C14H24Cu2O18 [P-1, no. 2]
functional: HSE06
computed minimum direct band gap: 3.60 eV

a-Si0.433C0.567:H (33 at.% H, ρ = 2.379 g/cm³)
functional: r²SCAN+rVV10
remark: a learned potential made the glass
electronic dielectric constant εel: 5.47
static relative permittivity: 7.79

Sr3GeO(010) (Pnma) on a calcium peroxide (001) (I4/mmm) substrate
functional: r²SCAN+rVV10 with HSE06 band edges
valence band lineup (Sr3GeO measured from CaO2): 4.24 eV

NiCu2Zn5 intermetallic [I4/mmm, no. 139], (114) facet, outermost layer NiCu2Zn5, subsurface NiCu2Zn5
functional: r2SCAN
surface energy: 1.18 J/m2

ZnGaON [Pca21, no. 29], evaluated at temperature T = 600 K
functional: r2SCAN
third-order force as a percentage of the second-order force for classical thermal displacements: 24
percentage share of four-phonon interactions in the scattering of heat-conducting phonons: 13
coherences' conductivity κC as a percentage of total lattice thermal conductivity: 2

ZrFeSi0.75P0.25 [Pnma], random alloy
functional: r2SCAN
mean first-shell distance R for Zr–Si pairs: 2.73 angstrom
mean first-shell distance R for Zr–P pairs: 2.70 angstrom
mean first-shell distance R for Fe–Si pairs: 2.45 angstrom
mean first-shell distance R for Fe–P pairs: 2.43 angstrom

GdWO4Cl [C2/m, no. 12]
functional: r²SCAN and HSE06
static dielectric constant ε0: 8.6

LiMnI4 [P2/m]
functional: r²SCAN+U+rVV10
formation energy: -0.81 eV per atom

CdGaON [Pca21], at 300 K
functional: r2SCAN
third-order force as a percentage of the second-order force for classical thermal displacements: 18
percentage share of four-phonon interactions in the scattering of heat-conducting phonons: 8
coherences' conductivity κC as a percentage of total lattice thermal conductivity: 1

Y6Ge2As3Te [C2/m, no. 12]
functional: r²SCAN+rVV10
occupied Te 5p band centre relative to EF: -3.52 eV

CdICl2 [P-1, no. 2]
functional: r²SCAN+rVV10
E_above_hull: 61 meV per atom
crystal binding energy relative to isolated atoms: 2.36 eV per atom
density ρ: 4.17 g/cm3
formation energy E_f calculated with spin–orbit coupling (SOC): -1.010 eV per atom

scheelite LuNbO4, biaxial ε∥ = +1%, (001) plane
functional: PBEsol
frequency of the lowest Γ-point optical mode (negative values denote imaginary frequencies): 104.4 cm⁻¹
mean electronic dielectric constant ε∞: 5.015
mean long-wavelength refractive index: 2.239
birefringence n∥ − n⊥ relative to the optic axis: -0.088

C22H18Cl2N2Pd [P-1, no. 2]
functional: r²SCAN+rVV10
shear modulus: 4.5 GPa
Young's modulus E: 11.8 GPa
Poisson's ratio: 0.32
density ρ: 1.70 g/cm3
bulk modulus of elasticity: 9.8 GPa
universal anisotropy index A^U: 5.0

CaZrN2 [R-3m]
functional: r2SCAN
frequency of the lowest Γ-point optical mode (negative values denote imaginary frequencies): 132.3 cm⁻¹
average lattice thermal conductivity at 300 K: 13.34 W/mK
lattice thermal conductivity perpendicular to the c axis at 300 K: 15.31 W/mK
lattice thermal conductivity in the c direction at 300 K: 9.398 W/mK
average κL at 300 K (isotopically pure): 13.71 W/mK

Cd2TeS [I-42d, no. 122]
functional: r²SCAN + SOC
S_undoped(600 K): -715 uV/K
S_undoped(900 K): -488 uV/K

Rb3InV2O8 [P-3m1]
functional: r2SCAN
electric field gradient Vzz at In: 0.21 ×10²¹ V/m²
EFG asymmetry parameter η at the In site: 0.00
magnitude of the In quadrupole coupling constant: 3.87 MHz
maximum indium nuclear quadrupole resonance (NQR) frequency: 0.646 MHz
electric field gradient Vzz at V: -1.91 ×10²¹ V/m²
EFG asymmetry parameter η at the V site: 0.00